First-principles data

Cs₃Ag₃Sb₂ [R3̄m, rhombohedral] by PBEsol -> theoretical density 5.63 g cm⁻³
LiGdIn [P6₃/mmc, hexagonal] by r2SCAN -> theoretical density 6.34 g cm⁻³, E_hull (compound itself excluded from the hull) 36 meV/atom, crystal binding energy relative to isolated atoms 3.07 eV atom⁻¹, DOS at the Fermi level 0.49 per eV per atom
Zr₃Ru₄SnTe₂ [P3m1, trigonal] by r2SCAN -> theoretical density 9.09 g cm⁻³, E_hull (compound itself excluded from the hull) 44 meV/atom, crystal binding energy relative to isolated atoms 5.69 eV atom⁻¹
iodine dioxide [Fdd2, orthorhombic] by r2SCAN+D4 -> theoretical density 4.71 g cm⁻³ [observed: IO2 (P21/c): density = 4.97 g/cm³]
Ag2BeGeTe4 [I-4] by r2SCAN+rVV10 -> theoretical density 5.94 g cm⁻³, E_hull (compound itself excluded from the hull) 1 meV/atom, crystal binding energy relative to isolated atoms 3.20 eV atom⁻¹
rock-salt barium telluride, +2% biaxial strain in the (110) plane by PBEsol -> theoretical density 5.116 g cm⁻³, mean NN distance 3.484 Å, d_min(Te–first shell) 3.484 Å, largest Te–ligand distance in the first coordination shell 3.544 Å, ε⊥ (normal to the (110) plane) -1.482 % [observed: unstrained BaTe (Fm-3m): density = 5.13 g/cm³ (298 K)]
titanium diberyllide [Fd3̄m, cubic] by r2SCAN -> theoretical density 3.29 g cm⁻³, E_hull (compound itself excluded from the hull) -38 meV/atom, crystal binding energy relative to isolated atoms 4.35 eV atom⁻¹, DOS at the Fermi level 0.34 per eV per atom [observed: density = 3.23 g/cm³]
GeOF₂ [Cc, monoclinic] by rev-vdW-DF2 -> theoretical density 4.40 g cm⁻³, E_hull (compound itself excluded from the hull) 86 meV/atom